DFT results

Calculations on Sc5Ni2As (I4/mcm) with DFT-r2SCAN yield a colour parameter L* of 73, an a* (CIELAB colour) of 6, a CIELAB yellow-blue coordinate b* of 4 and a CIELAB chroma of 7.
Calculations on BiZnIn2O6 (R3, #146) with DFT-r2SCAN yield an energy above the ground-state hull of 97 meV/atom, an energy of cohesion of 4.05 eV atom⁻¹, a calculated density of 7.76 g/cc and a formation energy E_f calculated with spin–orbit coupling (SOC) of -1.439 eV atom⁻¹.
Calculations on Y4Rh9Ge5 (R-3m, #166) with DFT-r2SCAN yield an electron–phonon mass-enhancement parameter λ of 0.50, a percentage of the electron-phonon coupling constant λ from the three lowest branches of 19 %, a superconducting transition temperature of 0.87 K, a superconducting critical temperature Tc (anisotropic calculation) of 1.1 K, a Tc^McMillan of 1.0 K and a superconducting transition temperature from the Allen–Dynes formula of 1.0 K.
Calculations on Ag2SbTeSe4 (C2/c, #15) with DFT-r2SCAN yield an Ag 4d PDOS at EF (states/eV/Ag atom) of 0.085, a Sb 5s PDOS at EF (states/eV/Sb atom) of 0.075, a Sb 5p PDOS at EF (states/eV/Sb atom) of 0.076, a Te 5s PDOS at EF (states/eV/Te atom) of 0.023, a Te 5p PDOS at EF (states/eV/Te atom) of 0.96 and a Se 4p PDOS at EF (states/eV/Se atom) of 0.34.
With MACE-MPA-0 (machine-learned potential), we obtain for Mg3Cd3S4Te2 (P3m1) a frequency of the lowest Γ-point optical mode (negative values denote imaginary frequencies) of 23.48 cm-1.
With r2SCAN+U, we obtain for MnNbF6 (Fm-3m, #225) (remark: has imaginary modes) a most negative phonon frequency of -80 cm-1, a phonon cutoff frequency of 661 cm-1 and a highest LO phonon frequency at Γ of 660 cm-1.
Calculations on Ti3Mn4P4 (Immm, #71) with DFT-r2SCAN yield a volume scaling exponent of the magnetic moment of 2.55 and a bulk modulus under hydrostatic loading of 126 GPa.
Calculations on BaO2H2(10-1) covered by RuGa2(001) with r2SCAN+rVV10 yield a work per unit area to separate the interface into two free surfaces of 0.732 J/m^2, a shortest distance across the interface of 2.20 angstrom and an interfacial dipole energy of 2.35 eV.
With derived from HSE06, and from the study of self-trapping (r2SCAN, with the carrier's self-interaction removed), with any spin-orbit correction, we obtain for K2Ba(O2)2 (C2/m, #12) a calculated separation of the self-trapped hole level from the CBM (any SOC correction included in the gap) of 1.76 eV.
Calculations on YCrTaO6 (P-31c, #163) with r2SCAN+U yield a T_Curie of 20 K, a mean-field estimate of the ordering temperature of 26 K, a ΘCW of 26 K, an energy span of the magnon dispersion of 9.1 meV, a magnon stiffness constant D of 31 meV Å² and an exchange stiffness constant of 0.23 pJ/m.
With PBEsol+DMFT, we obtain for Hf2NbSb (P4/mmm, #123) a maximum long-time d-shell magnetic moment in the paramagnetic phase of 0.098 μ_B and a largest instantaneous d-shell moment m_inst of 1.699 μ_B.
Calculations on GeO2 (Ama2, #40) with DFT-r2SCAN (remark: signs depend on the cell's orientation) yield a frequency-doubling coefficient d31 of -1.96 pm/V, a frequency-doubling coefficient d32 of 1.76 pm/V and a frequency-doubling coefficient d33 of 0.17 pm/V.
With DFT-r2SCAN, we obtain for Sc2Rh2In (Immm, #71) a Sc-site Vzz of -2.19 ×10²¹ V/m², a Sc-site field-gradient asymmetry parameter of 0.01, a magnitude of e²qQ/h at the Sc site of 11.6 MHz, a highest NQR transition frequency for Sc of 2.49 MHz, a Rh-site Vzz of 13.1 ×10²¹ V/m² and a Rh-site field-gradient asymmetry parameter of 0.67.
Calculations on Mn3RhPt4 (Cmmm, #65) with DFT-r2SCAN yield a ħω_p of 4.32 eV, a root mean square (RMS) electron velocity on the Fermi surface of 4.16 ×10⁵ m/s, a ρ0 × λ of 12.6 ×10⁻¹⁶ Ω m², an ωp,min of 4.06 eV, a max. plasma freq. of 4.71 eV and a resistivity–mean free path product along the best axis of 11.2 ×10⁻¹⁶ Ω m².
With DFT-r2SCAN, we obtain for Hf2Pt2CuZn (Ibam, #72) an Im ε_inter at ħω = 0.5 eV of 64, an Im ε_inter at ħω = 0.75 eV of 48, an Im ε_inter at ħω = 1 eV of 33, an Im ε_inter at ħω = 1.25 eV of 31, an Im ε_inter at ħω = 1.5 eV of 26 and an Im ε_inter at ħω = 2 eV of 24.
Calculations on C15H20N2O2 (C2) with r2SCAN+rVV10 yield a number of electrons in occupied 2p states per N atom of 3.9 and a N 2p-band center vs. VBM (occupied states) of -5.03 eV.